Calculated properties

According to r²SCAN, Sc3AuGa3 (Imm2) has a DOS at the Fermi level (SOC included) of 0.54 per eV per atom. According to r2SCAN + spin-orbit coupling, hole carriers in columbite-type zinc metavanadate has a thermopower at 300 K for a doping level of 1e+18 cm⁻³ of 785 μV K⁻¹, a thermopower at 300 K for a doping level of 1e+19 cm⁻³ of 587 μV K⁻¹, a thermopower at 300 K for a doping level of 1e+20 cm⁻³ of 389 μV K⁻¹ and a thermopower at 300 K for a doping level of 1e+21 cm⁻³ of 193 μV K⁻¹.